Calculated properties

DFT (r2SCAN) predicts that a (100) slab of Sc3Ni4Si4 (Immm) (outermost layer Sc3Ni4Si4, subsurface Sc3Ni4Si4) has a γ_surf of 2.13 J m-2. r²SCAN+U predicts that Ca3WO6 (R3) has a density of 4.98 g/cm³ and an energy relative to the most stable decomposition products of 30 meV/atom. DFT (r2SCAN) gives Al2SnO4 (Ama2) (for T = 300 K) a Λ_median of heat-carrying phonons of 29 nm, a v_median of heat-carrying phonons of 2.8 km s⁻¹ and a τ_median of heat-conducting phonons of 10 ps. DFT (r2SCAN) gives Ni2PtGe (I4/mcm) a width of the energy range where the principal components of Re ε differ in sign of 0.00 eV and a mean imaginary dielectric constant ε₂ due to interband transitions at wavelengths of 800 to 2500 nm of 50.